First-principles data

Formula & Symmetry & System & Theory & Remark & Result \\
\hline
Ba2InGaO5 & Imma & F on O's site, site 8g at 0.25 0.01 0.25, in the growth that favours it most & r²SCAN with HSE06 band edges & further charges may be stable & formation energy E_f of the defect with charge +1 for a Fermi level at the top of the valence band -1.54 eV; formation energy E_f of the defect with charge 0 for a Fermi level at the top of the valence band 1.36 eV \\
KTlCdSnSe4 & No. 23 & - & PBEsol+D3 & - & E_form -0.72 eV/atom \\